DFT results

Crystal, Space group, Theory, Result
tetragonal ZnRuLa2C, "P4/mmm, No. 123", r2SCAN, shear elastic modulus 42.4 GPa; Young's modulus 111 GPa; Poisson ratio 0.30; density 6.83 g/cm³; K 89.6 GPa; universal anisotropy factor A_U 2.9
tetragonal Sc2C3, "I4/mmm, No. 139", r2SCAN, shear elastic modulus 64 GPa; Young's modulus 167 GPa
monoclinic Ga8Y3, "C2/m, No. 12", r2SCAN, shear elastic modulus 55.5 GPa; Young's modulus 135 GPa; Poisson ratio 0.22; density 6.26 g/cm³; K 79.8 GPa; universal anisotropy factor A_U 0.27
half-Heusler MgPdSb, F-43m, r2SCAN, shear elastic modulus 31.9 GPa; Young's modulus 85.7 GPa; Poisson ratio 0.34; density 6.72 g/cm³; K 90.6 GPa; universal anisotropy factor A_U 0.07
tetragonal InZn3Ca4, "I4/mmm, No. 139", r2SCAN, shear elastic modulus 23.2 GPa; Young's modulus 57.5 GPa; Poisson ratio 0.24; density 3.84 g/cm³; K 36.8 GPa; universal anisotropy factor A_U 1.5
monoclinic Zn7Ti3, "C2/m, No. 12", r2SCAN, shear elastic modulus 51.6 GPa; Young's modulus 134 GPa; Poisson ratio 0.30; density 6.79 g/cm³; K 109 GPa; universal anisotropy factor A_U 2.1
B2 MnV, -, r2SCAN, shear elastic modulus 81 GPa; Young's modulus 187 GPa
triclinic C14H12Co3N2O12, "P-1, No. 2", r²SCAN+rVV10, shear elastic modulus 22.3 GPa; Young's modulus 57.1 GPa; Poisson ratio 0.28; density 2.44 g/cm³; K 37.8 GPa; universal anisotropy factor A_U 2.0
tetragonal AlGaTe5, "I-4, No. 82", r²SCAN+rVV10, shear elastic modulus 21 GPa; Young's modulus 48 GPa
monoclinic ordered La3BiTe1.5Se0.5, "C2/m, No. 12", r²SCAN+rVV10, shear elastic modulus 30.8 GPa; Young's modulus 78.8 GPa; Poisson ratio 0.28; density 7.04 g/cm³; K 59.1 GPa; universal anisotropy factor A_U 2.6
cubic RuHfTe, "F-43m, No. 216", r2SCAN, shear elastic modulus 67 GPa; Young's modulus 175 GPa
tetragonal Li2TeO4 (lithium tellurate), "P4122, No. 91", r2SCAN, shear elastic modulus 46 GPa; Young's modulus 115 GPa
rhombohedral Ni3Sc2Si, "R-3m, No. 166", r2SCAN, shear elastic modulus 87 GPa; Young's modulus 219 GPa
tetragonal Ta2Si (ditantalum silicide), "I4/mcm, No. 140", r2SCAN, shear elastic modulus 125 GPa; Young's modulus 317 GPa
hexagonal Nb6K2P3S6, "P63/mcm, No. 193", r2SCAN, shear elastic modulus 47 GPa; Young's modulus 119 GPa
ZrAu, P4/nmm, r2SCAN, shear elastic modulus 60.4 GPa; Young's modulus 158 GPa; Poisson ratio 0.31; density 12 g/cm³; K 137 GPa; universal anisotropy factor A_U 0.43
Mn13Pd7Ga, Imm2, r2SCAN, shear elastic modulus 51 GPa; Young's modulus 134 GPa
Sr6Mn3FeO14, Amm2, r²SCAN+U, shear elastic modulus 88.3 GPa; Young's modulus 220 GPa; Poisson ratio 0.25; density 5.50 g/cm³; K 145 GPa; universal anisotropy factor A_U 0.05
trigonal WZrCaO6, "P-31c, No. 163", r2SCAN, shear elastic modulus 53.0 GPa; Young's modulus 137 GPa; Poisson ratio 0.29; density 5.64 g/cm³; K 93.2 GPa; universal anisotropy factor A_U 1.0
tetragonal Ga3Zn4MgCa2, "P-4m2, No. 115", r2SCAN, shear elastic modulus 31.7 GPa; Young's modulus 80.7 GPa; Poisson ratio 0.27; density 4.90 g/cm³; K 59.5 GPa; universal anisotropy factor A_U 0.12
monoclinic Nb4CTe5, "C2/m, No. 12", r2SCAN, shear elastic modulus 35.6 GPa; Young's modulus 85.1 GPa; Poisson ratio 0.20; density 7.34 g/cm³; K 41.8 GPa; universal anisotropy factor A_U 0.64
monoclinic BiSnLa4Te2, "P2/m, No. 10", r²SCAN+rVV10, shear elastic modulus 30.4 GPa; Young's modulus 76.8 GPa; Poisson ratio 0.27; density 6.74 g/cm³; K 54.5 GPa; universal anisotropy factor A_U 1.9
cubic W3GaInO12, "P213, No. 198", PBEsol, shear elastic modulus 22 GPa; Young's modulus 56 GPa
Ti4CoC2, Cmcm, r2SCAN, shear elastic modulus 120 GPa; Young's modulus 297 GPa; Poisson ratio 0.24; density 5.30 g/cm³; K 192 GPa; universal anisotropy factor A_U 0.08